Simulation summary

With r²SCAN+U+rVV10, we obtain for ZnCoCl4 (C2221) a nearest-neighbour Zn–Cl distance of 2.26 Å and a nearest-neighbour Co–Cl distance of 2.28 Å. With HSE06 + spin-orbit coupling, we obtain for Ba3Ag2Te4 (C2/m) a Seebeck coefficient along the most conductive principal axis at 900 K without doping of -519 μV/K, an intrinsic Seebeck coefficient along the second most conductive axis at 900 K of -112 μV/K and an undoped Seebeck coefficient along the third-best conducting direction at 900 K of 698 μV/K. With r²SCAN with HSE06 band edges, we obtain for a V_S center in Cu3PSe3S (Cm) (in the growth that favours it most) (remark: further charges may be stable) a formation energy at the VBM for charge state 0 of 1.22 eV. With DFT-PBEsol, we obtain for Mg3Y2Co2 (C2/m) a V/N of 20.0 Å3/atom. With DFT-HSE06, we obtain for a Si_Al-Si_Al pair in AlAs an association energy (energy cost of separating the pair) for (Si_Al-Si_Al)^{••} formed from Si_Al^{•} + Si_Al^{•} of -0.35 eV and an association energy (energy cost of separating the pair) for (Si_Al-Si_Al)^{×} formed from Si_Al^{•} + Si_Al^{•} + 2 e⁻ of 0.44 eV. With DFT-r2SCAN, we obtain for a Se_Te center in La2NTe (Cccm) (1 in 8) a ΔE_sub of -0.31 eV. Calculations on the (01-11) facet of Ca10(PO4)6Se (P-3) (outermost layer a half-occupied layer of O, subsurface a half-occupied layer of Ca, a half-occupied layer of O and O, from the bulk band edges) with DFT-r2SCAN yield a surface electron affinity of 0.75 eV. With RS-DDH, we obtain for KSbSTe (P21/m) a calculated electronic band gap of 1.22 eV. With DFT-r2SCAN, we obtain for Ti6IrSn (Pm-3) a density of states at the Fermi level with spin-orbit coupling of 1.08 per eV per atom. With r²SCAN+rVV10, we obtain for amorphous SiO0.9N0.73 (remark: a learned potential made the glass) a mass density (ρ) of 2.64 g/cm3. With DFT-r2SCAN, we obtain for LaNiPdAl (R3m) an interband contribution to ε2 at 0.5 eV of 65, an interband contribution to ε2 at 0.75 eV of 27, an interband contribution to ε2 at 1 eV of 24, an interband contribution to ε2 at 1.25 eV of 19, an interband contribution to ε2 at 1.5 eV of 19 and an interband contribution to ε2 at 2 eV of 17. With DFT-r2SCAN, we obtain for FeRh3 (Cmmm) a Fe 3d PDOS per atom integrated over occupied states of 6.4, a mean energy of the filled iron 3d states measured from the Fermi level of -3.68 eV, a Rh 4d PDOS per atom integrated over occupied states of 8.2 and a mean energy of the filled rhodium 4d states measured from the Fermi level of -2.99 eV. With DFT-r2SCAN, we obtain for Y3Mg (P63/mmc) a shear modulus of 24 GPa and a tensile modulus of 59 GPa. Calculations on TiMnCoGe (F-43m) with DFT-r2SCAN yield a highest phonon frequency ω_max of 379 cm⁻¹, an ωLO,max at Γ of 371 cm⁻¹, an average phonon frequency ⟨ω⟩ of 241 cm⁻¹, a Debye temp. (from avg. phonon frequency) of 463 K, a largest gap in the phonon spectrum of 0 cm⁻¹ and a phonon zero-point energy EZP of 44.9 meV atom⁻¹. Calculations on F on O's site in CdCON2H4Cl2 (P-1) with r²SCAN+rVV10 with HSE06 band edges yield a transition level ε(-/+) measured from the VBM of 2.98 eV and a transition level ε(-/+) measured down from the CBM of 2.27 eV. Calculations on Sr2Ni(BO3)2 (C2/m) with r²SCAN+U yield a magnetic transition temperature (MFA) of 30 K, a Curie–Weiss temperature of -28 K, a magnon bandwidth of 8.1 meV and a maximum magnon velocity of 5.7 km/s. Calculations on the Cs2PtC2(11-20) [P-3m1]/BiVO4(010) [C2/c] heterojunction, lattice match 2 with r²SCAN+rVV10 with HSE06 band edges yield a valence band offset (Cs2PtC2 relative to BiVO4) of 2.46 eV and a conduction band offset (Cs2PtC2 relative to BiVO4) of 0.837 eV. Calculations on Sc8CoAg2 (Cm) with DFT-r2SCAN yield a Sc 3d PDOS per atom integrated over occupied states of 1.9, a mean energy of the filled scandium 3d states measured from the Fermi level of -1.21 eV, a Co 3d PDOS per atom integrated over occupied states of 8.0, a mean energy of the filled cobalt 3d states measured from the Fermi level of -2.02 eV, an Ag 4d PDOS per atom integrated over occupied states of 9.7 and a mean energy of the filled silver 4d states measured from the Fermi level of -5.31 eV. Calculations on W6Os7 (R-3m) with DFT-r2SCAN yield an average DOS within approximately ±0.4 eV of the Fermi level of 0.795 states/eV per atom. Calculations on C14H12O8S4 (P-1) with r²SCAN+rVV10 yield a hole mass 7° off the a-axis of 1.2 m₀, a hole eff. mass (10° from [01−1]) of 6.3 m₀ and a hole eff. mass (17° from [011]) of 11 m₀. With DFT-r2SCAN, we obtain for Sr2Ir3AgSn4 (P-4m2) an interband contribution to ε2 at 3 eV of 8.0 and an interband contribution to ε2 at 5 eV of 6.5. Calculations on NaScGeTe3 (P21/m) with r²SCAN+rVV10 yield an electric field gradient (EFG) Vzz at sodium nuclei of 0.59 ×10²¹ V/m², a (Vxx − Vyy)/Vzz at the Na site of 0.01, a size of the Na NMR quadrupolar coupling CQ of 1.47 MHz, a highest Na NQR frequency of 0.737 MHz, an electric field gradient (EFG) Vzz at scandium nuclei of -0.74 ×10²¹ V/m² and a (Vxx − Vyy)/Vzz at the Sc site of 0.03. With DFT-r2SCAN, we obtain for Cs2KIn3F12 (R-3m) a VB1–VB2 splitting of 0.00 eV. Calculations on N (Immm) (at 3 GPa) with DFT (LDA) yield an electron band mass of 1.13 m₀. With DFT-r2SCAN, we obtain for FeCo2NiN (P4/mmm) an average Fe Bader charge of 0.76 e, an average Co Bader charge of 0.44 e, an average Ni Bader charge of -0.20 e and an average N Bader charge of -1.44 e. With DFT-r2SCAN, we obtain for LaGeBO5 (P31) an elastic modulus c11 of 217 GPa, an elastic modulus c12 of 90.9 GPa, an elastic modulus c13 of 103 GPa, an elastic modulus c33 of 268 GPa, an elastic modulus c44 of 64.1 GPa and an elastic modulus c14 of -5.7 GPa. Calculations on Sc3NiCu2 (P4/mmm) (on the lattice of Sc3NiZn2) with DFT-PBEsol yield a basal-plane ρe-ph at 300 K of 22.63 μΩ·cm, a phonon contribution to the c-axis resistivity at 300 K of 30.14 μΩ·cm, a dimensionless electron–phonon coupling λel-ph of 0.474 and an electron mean free path at 300 K of 3.896 nm. With DFT-r2SCAN, we obtain for Cu2O3 (Fdd2) a hole effective mass along the c axis of 6.5 m₀, an a-axis hole mass mh,a of 9.6 m₀ and a mh* (∥ b) of 14 m₀. With DFT-r2SCAN, we obtain for CaRhN (P42/mmc) a bulk modulus K of 109 GPa. With r²SCAN+rVV10, we obtain for Al2Si4O10(O2) (P-1) an elastic modulus c24 of 9.8 GPa, an elastic modulus c25 of 5.3 GPa, an elastic modulus c26 of -4.0 GPa, an elastic modulus c34 of 1.0 GPa, an elastic modulus c35 of 1.1 GPa and an elastic modulus c36 of 5.1 GPa. Calculations on electrons in InS (R3m) with r²SCAN + spin-orbit coupling yield a Seebeck coefficient at 300 K and a carrier concentration of 1e+18 cm⁻³ of -277 μV/K, a Seebeck coefficient at 300 K and a carrier concentration of 1e+19 cm⁻³ of -110 μV/K and a Seebeck coefficient at 300 K and a carrier concentration of 1e+20 cm⁻³ of -30 μV/K. With DFT-r2SCAN, we obtain for ScNbO4 (C2/m) an electron band mass of 1.03 m₀.